Calculated properties

Q: What does r2SCAN+rVV10 give for orthorhombic B1 C2 N1 [Pmm2, orthorhombic]?
A: The density is 3.50 g/cc, the E_hull (compound itself excluded from the hull) is 199 meV per atom and the cohesive energy is 7.13 eV/atom.

Q: What does WC give for LaGaPBi [C2221] (remark: doubtful: it includes the strain energy of another functional's geometry)?
A: The enthalpy of formation is -0.7 eV/atom.

Q: What does r2SCAN+U give for the trigonal Mn1 Ni1 O8 Se2(10-11) surface [P-3m1, trigonal] (outermost layer half a plane of Ni, subsurface 2 O)?
A: The local magnetic moment of the topmost Ni atoms is 1.66 μ_B and the local magnetic moment of the topmost Mn atoms is 4.20 μ_B.

Task: estimate the HSE06 hybrid DFT result for rhombohedral Sc2Te3 (scandium(III) telluride) [R-3, rhombohedral].
Answer: calculated E_g^dir 1.05 eV, calculated E_g^SOC 0.56 eV and calculated minimum vertical band gap in the presence of SOC 0.70 eV

Task: estimate the r2SCAN meta-GGA result for rhombohedral Eu3 O6 Tc1 [R-3, rhombohedral].
Answer: calculated total gap width in the non-metallic spin channel 3.47 eV

Task: estimate the r2SCAN meta-GGA result for trigonal Ba2 La2 Mg2 O12 Ti1 W1 [P-3m1, trigonal].
Answer: electron occupation of the 3d subshell per titanium atom 1.9, DOS-weighted average of E − E_VBM over occupied Ti 3d states -3.05 eV, electron occupation of the 5d subshell per tungsten atom 3.1, DOS-weighted average of E − E_VBM over occupied W 5d states -4.49 eV, electron occupation of the 2p subshell per oxygen atom 5.1 and DOS-weighted average of E − E_VBM over occupied O 2p states -2.19 eV

Task: estimate the DFT (PBEsol) result for rhombohedral Ag1 Ir1 O6 Pd2 [R3, rhombohedral].
Answer: enthalpy of formation -0.4 eV/atom

Q: What does DFT (PBEsol) give for tetragonal Fe1 Mn1 Ni1 [I4mm, tetragonal] (remark: doubtful)?
A: The lowest optical phonon frequency at Γ (imaginary shown as negative) is 191.7 1/cm.

Q: What does r2SCAN shifted to the HSE06 gap give for rhombohedral Cs3 F3 O3 Te1 [R3, rhombohedral]?
A: The optical absorption edge at 1 μm⁻¹ (direct transitions only) is 5.21 eV, the calculated absorption edge offset above E_g is 0.43 eV, the optical absorption edge at 10 μm⁻¹ (direct transitions only) is 5.91 eV, the direct absorption coefficient at 589 nm is 0.00 per μm and the ideal PCE at 0.5 μm absorber thickness (direct transitions only) is 0.0 %.

Q: What does r2SCAN meta-GGA give for orthorhombic Mg3 Pd3 Zn2 [Immm, orthorhombic]?
A: The imaginary part of the interband dielectric function at 3 eV is 7.0 and the imaginary part of the interband dielectric function at 5 eV is 4.7.

Q: What does r2SCAN+D3(BJ) give for triclinic C6H6BIO2 [P-1, triclinic]?
A: The average electron effective mass is 1.76 m₀.

Q: What does r2SCAN+U give for Hf2MoO6 [P-1]?
A: The density of states effective mass for electrons is 2.9 m₀, the 300 K effective density of conduction-band states N_C is 1.2e+20 cm^-3, the spacing of the two lowest conduction bands in the spin channel of the CBM is 1.61 eV, the ΔE from CBM to opposite-spin CBM is 0.76 eV, the effective mass of a hole (m*_h) is 2.1 m₀ and the hole density-of-states effective mass is 2.3 m₀.

Q: What does Boltzmann equation in the hybrid HSE06 give for triclinic Ni1 O10 Te2 V2 [P-1, triclinic] (remark: without scattering by spins)?
A: The lattice thermal conductivity anisotropy ratio κ_max/κ_min at room temperature (BTE, HSE06) is 1.71, the min. principal κ_L (300 K, BTE, HSE06) is 1.86 W/m-K and the HSE06 lattice thermal conductivity κ_lat at room temperature, averaged over x, y and z is 2.7 W/m-K.

Task: estimate the r2SCAN meta-GGA result for the orthorhombic Sb2 Si2 Y5(100) surface [Cmce, orthorhombic].
Answer: vacuum work function 4.1 eV

Q: What does r2SCAN meta-GGA give for orthorhombic Cu1 K1 S3 Th1 [Cmcm, orthorhombic] (elements: metals) (remark: another defect is cheaper)?
A: The lowest E_f (antisite pair) is 2.86 eV.

Task: estimate the PET-OMAD-S (machine-learned potential) result for cubic Cd3 Zn1 [Fm-3m, cubic].
Answer: enthalpy of formation 0.1 eV/atom

Task: estimate the r2SCAN meta-GGA result for monoclinic Cr1 Mo4 V8 [C2/m, monoclinic].
Answer: electron occupation of the 3d subshell per vanadium atom 3.9, band center ε_3d − E_F of occupied V states -1.49 eV, electron occupation of the 4d subshell per molybdenum atom 5.4, band center ε_4d − E_F of occupied Mo states -2.27 eV, electron occupation of the 3d subshell per chromium atom 5.2 and band center ε_3d − E_F of occupied Cr states -1.61 eV

Q: What does r2SCAN meta-GGA give for orthorhombic Ni1 Tb1 Zn1 [Pnma, orthorhombic]?
A: The atomic volume is 17 Å^3/atom.

Q: What does r2SCAN+rVV10 give for orthorhombic Nb2 S7 Sb2 [Imm2, orthorhombic]?
A: The E(VB) − E(VB−1) is 0.84 eV.

Task: estimate the DFT (PBEsol) result for tetragonal Ga2 Hg2 Sr1 [P4/nmm, tetragonal] ((110) in-plane biaxial strain of +1%).
Answer: atomic volume 24 Å^3/atom

Task: estimate the r2SCAN+rVV10 result for the 155Gd Mössbauer parameters of monoclinic Br6 Gd1 Pu1 [C2, monoclinic].
Answer: isomer shift δ at the Gd site referred to a source embedded in SmPd3 0.53 mm/s, gadolinium nuclear quadrupole coupling e²Qq 1.08 mm/s, electric field gradient V_zz at Gd 2.46 ×10²¹ V/m² and EFG asymmetry (Gd) 0.13

Q: What does r2SCAN meta-GGA give for monoclinic Br4 I2 Rb2 S1 [C2/m, monoclinic] (remark: doubtful)?
A: The hole eff. mass (directional harmonic avg.) is 0.926 m₀.

Task: estimate the r2SCAN meta-GGA result for cubic In2 Pd1 Pt1 [Fm-3m, cubic].
Answer: atomic volume 18 Å^3/atom

Q: What does r2SCAN meta-GGA give for rhombohedral Ag6 F12 Zr1 [R-3, rhombohedral]?
A: The elastic tensor component C11 is 69.9 GPa, the elastic tensor component C12 is 50.9 GPa, the elastic tensor component C13 is 53.0 GPa, the elastic tensor component C33 is 86.6 GPa, the elastic tensor component C44 is 8.5 GPa and the elastic tensor component C14 is -0.6 GPa.